Calculated properties

compound, space group, system, functional, remark, result
"O-Zr glass (33.3 at.% Zr, balance O)", -, "Cu interstitial, averaged over sites", HSE06 hybrid DFT, this method failed its lab check; a learned potential made the glass, (3+/2+) defect level above the top of the valence band 0.68 eV; (3+/2+) defect level below the bottom of the conduction band 4.53 eV; (2+/+) defect level above the top of the valence band 2.13 eV; (2+/+) defect level below the bottom of the conduction band 3.08 eV; (+/0) defect level above the top of the valence band 4.51 eV; (+/0) defect level below the bottom of the conduction band 0.70 eV
orthorhombic Ca3MoN3, "Cmcm, No. 63", -, r2SCAN meta-GGA, -, Vzz at the Mo nucleus 23.4 ×10²¹ V/m²; Mo-site field-gradient asymmetry parameter 0.68; modulus of the molybdenum nuclear quadrupole coupling e²Qq/h 12.4 MHz; Mo NQR frequency ν_NQR (highest line) 3.47 MHz